DFT results

samarium molybdenum oxide (Sm2Mo2O7) in No. 88 by r2SCAN+U -> elastic constant (C11) 311 GPa, elastic constant (C12) 141 GPa, elastic constant (C13) 134 GPa, elastic constant (C33) 309 GPa, elastic constant (C44) 89.1 GPa, elastic constant (C66) 93.1 GPa
As2O3 in No. 5 by r2SCAN+rVV10 -> elastic constant (C46) -2.8 GPa
CeB2O4Cl in No. 2 by r2SCAN+U -> elastic constant (C45) 3.1 GPa, elastic constant (C46) 1.6 GPa, elastic constant (C56) -7.3 GPa
SrGe3Se4 in Pm by r2SCAN+rVV10 -> elastic constant (C11) 54.9 GPa, elastic constant (C12) 36.2 GPa, elastic constant (C13) 20.0 GPa, elastic constant (C22) 81.6 GPa, elastic constant (C23) 16.6 GPa, elastic constant (C33) 66.5 GPa
Zr4Co4Si7 in I4/mmm by r2SCAN -> elastic constant (C11) 375 GPa, elastic constant (C12) 120 GPa, elastic constant (C13) 85.2 GPa, elastic constant (C33) 367 GPa, elastic constant (C44) 112 GPa, elastic constant (C66) 140 GPa
Ba-Pd-Ag compound Ba6Pd2Ag in No. 162 by r2SCAN -> elastic constant (C11) 29.0 GPa, elastic constant (C12) 12.5 GPa, elastic constant (C13) 10.8 GPa, elastic constant (C33) 27.8 GPa, elastic constant (C44) 7.8 GPa, elastic constant (C15) -0.8 GPa
La-Y-Bi compound La5YBi6 in No. 12 by r2SCAN+rVV10 -> elastic constant (C44) 45.8 GPa, elastic constant (C55) 45.6 GPa, elastic constant (C66) 32.5 GPa, elastic constant (C15) -18.4 GPa, elastic constant (C25) 18.3 GPa, elastic constant (C35) 0.0 GPa
strontium sulfide (Sr6S5) in No. 12 by r2SCAN+rVV10 -> elastic constant (C46) 6.8 GPa
LuGaO3 in P63cm by r2SCAN -> elastic constant (C11) 259 GPa, elastic constant (C12) 121 GPa, elastic constant (C13) 146 GPa, elastic constant (C33) 341 GPa, elastic constant (C44) 115 GPa
copper indium titanium selenide (CuInTi4Se8) in No. 160 by r2SCAN -> elastic constant (C11) 114 GPa, elastic constant (C12) 58.9 GPa, elastic constant (C13) 48.8 GPa, elastic constant (C33) 129 GPa, elastic constant (C44) 27.7 GPa, elastic constant (C14) 5.9 GPa
yttrium aluminum telluride (YAlTe2) in No. 6 by r2SCAN+rVV10 -> elastic constant (C46) 2.0 GPa
cerium vanadium oxide (CeVO3) in No. 14 by r2SCAN+U -> elastic constant (C46) -1.7 GPa
hafnium zinc silicide (Hf6Zn23Si) in No. 225 by r2SCAN -> elastic constant (C11) 184 GPa, elastic constant (C12) 84.9 GPa, elastic constant (C44) 79.2 GPa
Ag-Al compound AgAl3 in No. 166 by r2SCAN -> elastic constant (C11) 143 GPa, elastic constant (C12) 64.3 GPa, elastic constant (C13) 77.8 GPa, elastic constant (C33) 154 GPa, elastic constant (C44) 43.4 GPa, elastic constant (C14) -12.2 GPa
KLaP4O12 in P21 by r2SCAN -> elastic constant (C11) 76.5 GPa, elastic constant (C12) 15.0 GPa, elastic constant (C13) 34.1 GPa, elastic constant (C22) 82.7 GPa, elastic constant (C23) 27.3 GPa, elastic constant (C33) 89.1 GPa
magnesium ruthenium phosphide (Mg3Ru5P4) in No. 6 by r2SCAN -> elastic constant (C44) 90.9 GPa, elastic constant (C55) 80.4 GPa, elastic constant (C66) 52.6 GPa, elastic constant (C15) -10.5 GPa, elastic constant (C25) -0.3 GPa, elastic constant (C35) 1.1 GPa
Eu2O2Br in C2/m by r2SCAN -> elastic constant (C46) 5.5 GPa
CrO2F2 in No. 14 by r2SCAN+rVV10 -> elastic constant (C44) 16.9 GPa, elastic constant (C55) 21.1 GPa, elastic constant (C66) 15.6 GPa, elastic constant (C15) 0.4 GPa, elastic constant (C25) -1.1 GPa, elastic constant (C35) -8.2 GPa
Ni-Pt compound Ni4Pt7 in No. 2 by r2SCAN -> elastic constant (C11) 356 GPa, elastic constant (C12) 173 GPa, elastic constant (C13) 162 GPa, elastic constant (C22) 349 GPa, elastic constant (C23) 171 GPa, elastic constant (C33) 339 GPa
Mg-Zn-Ga compound Mg6Zn2Ga in No. 71 by r2SCAN -> elastic constant (C11) 80.5 GPa, elastic constant (C12) 26.8 GPa, elastic constant (C13) 40.0 GPa, elastic constant (C22) 88.1 GPa, elastic constant (C23) 35.6 GPa, elastic constant (C33) 65.1 GPa
Mg-Ag-Au compound Mg4Ag5Au in No. 12 by r2SCAN -> elastic constant (C46) -15.2 GPa
Fe-Ni compound Fe8Ni in No. 139 by r2SCAN -> elastic constant (C11) 252 GPa, elastic constant (C12) 154 GPa, elastic constant (C13) 154 GPa, elastic constant (C33) 242 GPa, elastic constant (C44) 115 GPa, elastic constant (C66) 127 GPa
niobium vanadium boride (Nb3V2B6) in No. 65 by r2SCAN -> elastic constant (C44) 226 GPa, elastic constant (C55) 263 GPa, elastic constant (C66) 207 GPa
Mo-Ru-Al compound Mo2RuAl in No. 71 by r2SCAN -> elastic constant (C11) 394 GPa, elastic constant (C12) 202 GPa, elastic constant (C13) 158 GPa, elastic constant (C22) 424 GPa, elastic constant (C23) 126 GPa, elastic constant (C33) 424 GPa
calcium zinc phosphide (Ca3Zn2P4) in No. 12 by r2SCAN -> elastic constant (C44) 47.7 GPa, elastic constant (C55) 41.7 GPa, elastic constant (C66) 30.2 GPa, elastic constant (C15) 1.4 GPa, elastic constant (C25) -1.4 GPa, elastic constant (C35) 12.4 GPa
PdPt5P in P4/mmm by r2SCAN -> elastic constant (C11) 289 GPa, elastic constant (C12) 256 GPa, elastic constant (C13) 181 GPa, elastic constant (C33) 326 GPa, elastic constant (C44) 46.1 GPa, elastic constant (C66) 127 GPa
ScInAs2O8 in No. 119 by r2SCAN -> elastic constant (C11) 255 GPa, elastic constant (C12) 59.5 GPa, elastic constant (C13) 119 GPa, elastic constant (C33) 369 GPa, elastic constant (C44) 75.9 GPa, elastic constant (C66) 31.1 GPa
weberite Cd2Sb2O7 by r2SCAN -> elastic constant (C11) 324 GPa, elastic constant (C12) 123 GPa, elastic constant (C13) 109 GPa, elastic constant (C22) 293 GPa, elastic constant (C23) 117 GPa, elastic constant (C33) 246 GPa
C16H12CoO6 in No. 14 by r2SCAN+rVV10 -> elastic constant (C46) 9.3 GPa
BiMnO4 in I41md by r2SCAN+U -> elastic constant (C11) 272 GPa, elastic constant (C12) 19.3 GPa, elastic constant (C13) 125 GPa, elastic constant (C33) 352 GPa, elastic constant (C44) 66.2 GPa, elastic constant (C66) 23.5 GPa
ZnSrTeO5 in No. 15 by r2SCAN (remark: elastically unstable) -> elastic constant (C44) 3.9 GPa, elastic constant (C55) 68.8 GPa, elastic constant (C66) 23.3 GPa, elastic constant (C15) 60.6 GPa, elastic constant (C25) 20.1 GPa, elastic constant (C35) -4.5 GPa
C16H12N2O6Zn in No. 2 by r2SCAN+rVV10 -> elastic constant (C24) 2.3 GPa, elastic constant (C25) -5.3 GPa, elastic constant (C26) 7.3 GPa, elastic constant (C34) 4.1 GPa, elastic constant (C35) -1.3 GPa, elastic constant (C36) -0.8 GPa